First-principles data

r2SCAN run on tetragonal Ga14AlSn (space group P4/mmm, #123) finished: color coordinate L* = 97, CIE 1976 a* coordinate = 0.00, b* value = 0.00, CIE 1976 a,b chroma = 0.00